Compound  Symmetry  Case  Functional  Remark  Result
Ti2CrGe  F-43m, No. 216  -  r2SCAN meta-GGA  -  net magnetic moment 0.0 μB/atom
Y4Sb2PTe  P2/m  -  r2SCAN+rVV10  -  width of hyperbolic range 0.00 eV; mean interband ε2 from 800 to 2500 nm 3.0
ordered Hf0.5Zr0.5Nb  Cmm2, No. 35  -  r2SCAN meta-GGA  -  mean Bader charge (Hf) 0.10 e; mean Bader charge (Zr) 0.33 e; mean Bader charge (Nb) -0.22 e
Zr4NiSi4  C2/m, No. 12  -  r2SCAN meta-GGA  -  mean interband ε2 from 800 to 2500 nm 31
Ta3NbRu2  Amm2  -  r2SCAN+D3(BJ)-ATM+SOC  -  formation energy -0.3 eV/atom
Ti(PO3NH3)(PO4)  P3, No. 143  -  r2SCAN+D4  -  formation energy -2.1 eV/atom
HfNb2C3  Immm, No. 71  -  r2SCAN meta-GGA  -  states at Fermi level with spin-orbit coupling 0.29 per eV per atom; cohesive energy with spin-orbit coupling 7.73 eV/atom
Mg3TaIr4  P4/mmm, No. 123  -  r2SCAN meta-GGA  -  formation energy -0.6 eV/atom
V3Mo2  R-3m, No. 166  at a pressure of 6 GPa  DFT (PBEsol)  without LO-TO splitting  highest zone-center phonon frequency 290 cm-1
Hf3Ni2Cu  Cmmm, No. 65  -  r2SCAN meta-GGA  -  permittivity at 633 nm (ε1) -1.6; permittivity at 633 nm (ε2) 11
La3AsNS  P21/m  -  r2SCAN+rVV10  -  states at the Fermi level 0.36 per eV per atom
Sc2FeSi2  Immm, No. 71  -  r2SCAN meta-GGA  -  Neel temperature 312 K; mean field temperature 426 K; magnon bandwidth 155 meV